Crystal, Space group, System, Method, Remark, Electronic specific heat coefficient [mJ/(mol K²)]
tetragonal Ti₃FeRh₂, "P4/mmm, #123", using the Zr₃FeRh₂ cell parameters, PBEsol+DMFT, -, 36.930
hexagonal TaCr₆Ge₆, "P6/mmm, #191", -, PBEsol+DMFT, -, 40.74
tetragonal CoNiAg, "I4mm, #107", -, PBEsol+DMFT, -, 102.99
cubic PtCo₂, "Fd3̄m, #227", -, PBEsol+DMFT, -, 57.45
(100)-oriented tetragonal FePdP surface, "P4/nmm, #129", film thickness 9.0 Å, PBEsol+DMFT, -, 28.683
(0001)-oriented hexagonal CrCo₃ surface, "P6₃/mmc, #194", film thickness 7.8 Å, PBEsol+DMFT, -, 32.016
tetragonal ordered Hf₀.₅Ti₀.₅Rh₃, "P4/mmm, #123", -, PBEsol+DMFT, -, 9.400
PtNi2, -, "(010) film, about 11 Å thick", PBEsol+DMFT, -, 41.73
TiTaAl4, Cmcm, "(010) surface, 6.1 Å film", PBEsol+DMFT, -, 8.964
cubic V₃CuN, "Pm3̄m, #221", using the Co₃CuN cell parameters, PBEsol+DMFT, -, 15.515
rhombohedral ordered Hf₀.₅Ti₀.₅Ge, "R3̄m, #166", -, PBEsol+DMFT, -, 1.316
MoW3NiSi7, Pmm2, -, PBEsol+DMFT, -, 18.42
orthorhombic Ti₂V₂CN₃, "Cmmm, #65", -, PBEsol+DMFT, -, 15.560
monoclinic Co₄Pd₃Ni₂, "C2/m, #12", -, PBEsol+DMFT, -, 285.21
(100)-oriented tetragonal ScNiAlN surface, "P4/nmm, #129", film thickness 8.3 Å, PBEsol+DMFT, -, 5.712
ScCuO3, R-3c, on the lattice of GdCuO3, PBEsol+DMFT, -, 5.210
hexagonal PdPtSi, "P6₃mc, #186", -, PBEsol+DMFT, -, 2.154
tetragonal NbCo₃Ge₂, "P4/mmm, #123", -, PBEsol+DMFT, -, 21.702
hexagonal VPtAl, "P6₃/mmc, #194", -, PBEsol+DMFT, -, 26.202
cubic CoLi₇, "Fm3̄m, #225", -, PBEsol+DMFT, not the ground state, 54.920
ScCo2Sn, Fm-3m, -1.5% biaxial strain in the (001) plane, PBEsol+DMFT, -, 30.216
Sc4Ti2MgZnN2, I4/mmm, -, PBEsol+DMFT, -, 13.93
tetragonal TiRhCoGa, "I4̄m2, #119", -, PBEsol+DMFT, -, 15.920
rhombohedral Mg₂Co₃Ga, "R3̄m, #166", -2% (0001) biaxial strain, PBEsol+DMFT, -, 92.34
monoclinic ordered Hf₀.₅Zr₀.₅IrNi, "Pm, #6", -, PBEsol+DMFT, -, 6.540
hexagonal Ni₂SnSb, "P6̄m2, #187", "+2.25% biaxial strain in (112̄0), no Poisson relaxation", PBEsol+DMFT, -, 6.932
tetragonal Pd₅Ag₂Sb, "I4/mmm, #139", -, PBEsol+DMFT, -, 7.264
(101̄1)-oriented rhombohedral Rh₄Co surface, "R3̄m, #166", film thickness 9.2 Å, PBEsol+DMFT, -, 36.905
tetragonal CaRuAsF, "P4/nmm, #129", -, PBEsol+DMFT, -, 2.560
tetragonal Co₂NiAg, "I4/mmm, #139", -, PBEsol+DMFT, -, 112.80
cubic Fe₂Co, "Fd3̄m, #227", -, PBEsol+DMFT, -, 84.18
tetragonal CaFeNiSi₂, "I4̄m2, #119", -, PBEsol+DMFT, -, 7.160